Simulation summary

Calculations on the (021) surface of brookite (TiO2) (top layer 2 O, then Ti2O, from the bulk band edges) with HSE06 yield a surface electron affinity of 4.53 eV. As measured, TiO2 (phase not stated) has a surface electron affinity of 4.1 eV (from conduction band minimum versus vacuum).